Task: estimate the r2SCAN result for a neutral Sr vacancy in SrPtSi [P213] (Sr-rich).
Answer: formation energy E_f 3.39 eV

Q: What does r2SCAN give for a neutral missing sulfur atom in ScHf3C2S2 [#156] (1a position, fractional coordinates 0, 0, 0.65, sulfur-rich environment)?
A: The formation energy E_f is 4.44 eV.

Task: estimate the r2SCAN result for a neutral missing silver atom in Li3Ag4Cd6In7S20 [#82] (Ag-rich).
Answer: formation energy E_f 1.46 eV

Q: What does HSE06 give for a neutral missing sulfur atom (8-fold site) in Cu4TlS3 (copper thallium sulfide) [#123] (pure-element reservoirs, 32-atom supercell) (remark: doubtful: it includes the strain energy of another functional's geometry)?
A: The formation energy E_f is 2.08 eV.